Simulation summary

Q: What does r2SCAN+rVV10 give for At3Cl2 [P1, No. 1]?
A: The energy above the ground-state hull is 48 meV per atom, the mass density is 5.60 g/cm^3 and the formation energy with SOC is -0.283 eV/atom.

Task: estimate the DFT (r2SCAN) result for Co2AlSi2 [P-3m1, No. 164] (ε_biax = -0.75% in the (10-10) plane).
Answer: c-axis length 4.549 Å, mass density 5.606 g/cm^3, ⟨dNN⟩ 2.256 Å, shortest Si–X distance (X in the first shell) 2.231 Å, largest Si–ligand distance in the first coordination shell 2.763 Å and lattice strain Δd/d0 of the (10-10) planes 0.462 %

Task: estimate the r2SCAN+rVV10 result for Pnma LaYO3(100) grown on Fm-3m Cs2TeCl6(110).
Answer: ideal work of separation 0.805 J/m2, shortest nearest-neighbor distance across the interface 1.86 Å and interface dipole potential step ΔV -0.416 eV

Q: What does r2SCAN+rVV10 give for thallium gallium diselenide [I-4m2, No. 119]?
A: The first-step O2 uptake by mass is 5.6 %.

Task: estimate the r2SCAN+rVV10 result for K2RhBr5 [Cmcm, No. 63].
Answer: electron effective mass along c 0.38 m_0, conduction-band effective mass along b 4.6 m_0 and electron m* (∥ a) 4.7 m_0

Task: estimate the MS-B86bl result for Lu4AsSb2Bi [P2/m, No. 10].
Answer: electronic DOS in a window of about ±0.2 eV centered on the Fermi energy 0.140 states/eV per atom

Task: estimate the DFT (r2SCAN) result for K5AuO2Se [P4/mmm, No. 123] (in the K5AuO2Te lattice).
Answer: lowest zone-center optical phonon frequency (negative if imaginary) 54.56 cm-1

Q: What does SevenNet-0 (machine-learned potential) give for AgHg2GaO4 [I-42m]?
A: The lowest zone-center optical phonon frequency (negative if imaginary) is 31.14 cm-1.

Q: What does r2SCAN+rVV10 give for Tl2BiScTe4 [P2/m, No. 10]?
A: The energy above the ground-state hull is 9 meV per atom, the cohesive energy Ec is 3.39 eV/atom, the mass density is 7.36 g/cm^3 and the formation energy with SOC is -0.639 eV/atom.

Task: estimate the hybrid DFT (HSE06) result for In2SnS5 [P1, No. 1].
Answer: theoretical Eg^dir 2.41 eV, theoretical band gap in the presence of spin-orbit coupling 2.41 eV and theoretical minimum vertical band gap in the presence of SOC 2.41 eV

Task: estimate the DFT (r2SCAN) result for Sc3Rh2Ga [P4/mmm, No. 123].
Answer: orbital-resolved DOS at EF for Sc 3d (eV⁻¹ per Sc atom) 0.35, orbital-resolved DOS at EF for Rh 4d (eV⁻¹ per Rh atom) 0.36, orbital-resolved DOS at EF for Ga 4s (eV⁻¹ per Ga atom) 0.037 and orbital-resolved DOS at EF for Ga 4p (eV⁻¹ per Ga atom) 0.27

Task: estimate the hybrid DFT (HSE06) result for the Hf–Si complex (Hf_Al–Si_Al) in sapphire (alumina) (remark: Hf_Al–Si_Al(-4) can rearrange into a lower defect; some electrons of Hf_Al–Si_Al(-4) may be the host's own).
Answer: (2-/4-) transition level above the valence band 7.84 eV and (2-/4-) transition level below the conduction band 0.27 eV

Q: What does r2SCAN+rVV10 give for C2 Ni5Ge3(001) grown on P63mc GaN(10-10) (remark: this method failed a lab check: work of separation)?
A: The ideal work of separation is 2.26 J/m2.

Q: What does DFT (r2SCAN) give for La2Rh3Ge [R-3m, No. 166]?
A: The average QTAIM charge of La is 1.32 e, the average QTAIM charge of Rh is -0.81 e and the average QTAIM charge of Ge is -0.23 e.

Task: estimate the DFT (PBEsol) result for Zn2SSe [P-4m2] (+2.4% biaxial strain in the (001) plane, other dimensions held).
Answer: ε(0) 10.4

Task: estimate the r2SCAN+rVV10 result for C26H38Ge2N4 [P-1].
Answer: average QTAIM charge of N -1.35 e, average QTAIM charge of H 0.01 e, average QTAIM charge of Ge 1.01 e and average QTAIM charge of C 0.11 e